Simulation summary

The (0001) surface of Mn5Ge3 (P63/mcm) was studied in DFT (r2SCAN), where its work function equals 4.0 eV.
a MgRu₄Si₃(211) slab (Im3̄m, No. 229) was studied in DFT (r2SCAN), where its work function equals 4.4 eV.
a La₂CoSi(112̄0) slab (R3m, No. 160) (10.1 Å thick film) was studied in hybrid DFT (HSE06), where its work function equals 2.9 eV.
a Ni₂PtSi₄(101̄1) slab (R3̄m, No. 166) (without spin polarization) was studied in DFT (r2SCAN), where its work function equals 4.9 eV.
a Fe₃Pt₂(103) slab (I4/mmm, No. 139) was studied in DFT (r2SCAN), where its work function equals 4.6 eV.
a PtGe₂(311) slab (Fm3̄m, No. 225) (9.0 Å thick film) was studied in optB88-vdW, where its work function equals 4.8 eV.
Within DFT (r2SCAN), an AgGeSiP₃(001) slab (Cm, No. 8) (terminated by Ag over P) is found to have a work function of 5.1 eV.
Within DFT (r2SCAN), a tetragonal Rh₂CoSb(101) slab (terminated by a half-occupied layer of Sb over Rh) is found to have a work function of 4.7 eV.
Within DFT (r2SCAN), a Ta₃Os₂(010) slab (Cmm2, No. 35) is found to have a work function of 4.3 eV.
The (11-20) surface of BaMg2Au (R3m) (4.8 Å film) was studied in HISS, where its work function equals 2.6 eV.
an Os₄AlSi₃(104) slab (P4/mmm, No. 123) was studied in DFT-PBEsol, where its work function equals 5.1 eV.
Within DFT (r2SCAN), the (011) surface of CoPd5Si2 (P21/m) is found to have a work function of 4.7 eV.
a Pd₂PbBi(110) slab (Cm, No. 8) (terminated by Pd over Pb) was studied in DFT (r2SCAN), where its work function equals 4.1 eV.
a GdTi₆Sn₄(101̄1) slab (R3̄m, No. 166) (terminated by Gd over TiSn) was studied in DFT (r2SCAN), where its work function equals 3.1 eV.
Within DFT-PBEsol, a LaYRuCu(110) slab (F4̄3m, No. 216) (4.9 Å thick film) is found to have a work function of 2.8 eV.
Within DFT (r2SCAN), a MoBe₃(011̄2) slab (R3̄m, No. 166) is found to have a work function of 4.7 eV.
Within r²SCAN+rVV10, the (100) surface of ThAs (Fm-3m) (ending in ThAs over ThAs) is found to have a work function of 3.1 eV.
Within r²SCAN+rVV10, a LaO(010) slab (Cmcm, No. 63) is found to have a work function of 2.6 eV.
Within hybrid DFT (HSE06), the (10-10) surface of LaRuIn (P-62m) (12.9 Å film) is found to have a work function of 2.6 eV.
Within DFT (r2SCAN), a Mg₂TiIr₅B₂(110) slab (P4/mbm, No. 127) (terminated by B over MgIr₂) is found to have a work function of 4.1 eV.
Within DFT (r2SCAN), a WFe₄Pt(110) slab (F4̄3m, No. 216) (terminated by WFe₂Pt over 2 Fe) is found to have a work function of 4.5 eV.
an YRhSi(100) slab (Pnma, No. 62) (terminated by 2 Y over Rh) was studied in DFT (r2SCAN), where its work function equals 3.1 eV.
Within DFT (r2SCAN), a Ti₃B₂(100) slab (P4/mbm, No. 127) (terminated by Ti over B) is found to have a work function of 3.6 eV.
Within DFT (r2SCAN), a Ba₃CaZn₂(100) slab (P4mm, No. 99) (terminated by BaCaZn over Ba₂Zn) is found to have a work function of 2.8 eV.